DFT (PBEsol) gives trigonal RuBaTeO<sub>6</sub> (#149) a volume of the conventional unit cell of 137.2 Å³, a number of atoms in the cell of 9 and a volume per atom of 15.25 Å³.
DFT (PBEsol) gives rhombohedral NaLaS<sub>2</sub> (#160) a volume of the conventional unit cell (hexagonal axes) of 307.6 Å³ and a number of atoms in the cell of 12.